Computed values

formula, space group, case, theory, remark, result
CsSrFe2Br8, P-1, -, r2SCAN+U+rVV10, -, conduction-band effective mass 12.00 m_e
CdZnGe2P4, I-4, interstitial H, r2SCAN with HSE06 band edges, -, (1+/1-) thermodynamic transition level above the valence band edge 1.31 eV; (1+/1-) thermodynamic transition level below the conduction band edge 0.54 eV
CdAlSbPo, R3m, -, r2SCAN+rVV10 shifted to the HSE06 gap, -, calculated energy difference ΔE (absorption onset minus band gap) 0.14 eV; direct optical absorption onset E_onset at 10 μm⁻¹ 2.26 eV; direct optical absorption coefficient α at λ = 589 nm 7.4 per μm; ideal solar cell efficiency for a 0.5 μm thick absorber with direct absorption only 25.7 %
amorphous Zn₁₉Sn₁₂Ga₈.₃In₂.₁O₅₈.₆, -, -, r2SCAN+rVV10, a learned potential made the glass, mass per unit volume 5.982 g/cc; Young's modulus 105.999 GPa; ⟨CN_cation⟩ 4.886; mean bond distance 2.009 Å; energy of formation ΔEf -1.739 eV/atom
Sc₆Al₂N, "Fm-3m, No. 225", -, PBEsol, -, crystal density 3.31 g/cc; signed distance to the hull of all other phases (positive above) 33 meV per atom; DOS(EF) 0.90 per eV per atom
HgZn₂Si₃As₆, "C2, No. 5", (100)-oriented surface, r2SCAN, -, E_surf 0.71 J m⁻²
C₆HN₂OS₄, "Fdd2, No. 43", -, r2SCAN+rVV10, -, g(EF) 0.29 per eV per atom
TiCoIrGa, "F-43m, No. 216", -, r2SCAN, -, density of states at the Fermi level with spin-orbit coupling 0.31 per eV per atom
BaSrSe2O6, R-3, "+1.5% uniaxial strain along [1-100], other dimensions held", r2SCAN, -, low-frequency dielectric constant 10.7
Ba₂LaGaS₅, "Cmc2₁, No. 36", -, r2SCAN + SOC, -, valence-band spin splitting 0.00 meV; spin-splitting energy ΔE (CB) 0.00 meV
monolayer phosphorene on Ti(10-11), -, -, r2SCAN+rVV10, the sheet didn't stay whole, rigid work of separation 6.316 J m⁻²; equilibrium interlayer distance deq 1.64 Å; work function Φ of the contact 4.209 eV; shift of the vacuum level caused by the 2D overlayer 0.388 eV
Fr₂GeP₂, "Ibam, No. 72", -, r2SCAN+rVV10, -, P-site Vzz -8.63 ×10²¹ V/m²; η of the EFG at P 0.89